Formula, Symmetry, Theory, Result
trigonal Sn2Sb2Se5, "P-3m1, no. 164", r2SCAN+rVV10, layer electron affinity 4.81 eV; layer thickness between outermost nuclei 13.85 Å; layer strain when freed -0.2 %; layer spacing in the crystal 16.60 Å; shortest contact between layers 3.65 Å
monoclinic CrICl2, "C2/m, no. 12", r2SCAN+U+rVV10, layer electron affinity 4.86 eV; layer net moment 3 μB per formula unit; layer thickness between outermost nuclei 3.14 Å; layer spacing in the crystal 6.09 Å; shortest contact between layers 3.75 Å
orthorhombic PtS2, "Pbca, no. 61", r2SCAN+rVV10, layer electron affinity 3.68 eV; layer thickness between outermost nuclei 1.30 Å; layer spacing in the crystal 3.99 Å; shortest contact between layers 3.47 Å